Computed values

Task: estimate the r2SCAN+rVV10 result for Mg₃Ga₂Se₆ (magnesium gallium selenide) (No. 5).
Answer: unit cell volume 564.3 Å³ and number of formula units Z 2

Task: estimate the SevenNet-0 (machine-learned potential) result for the Co-Cu-Al compound Co₂CuAl₄ (No. 166).
Answer: unit cell volume (hexagonal axes, Z = 3) 279.0 Å³ and volume per atom 13.29 Å³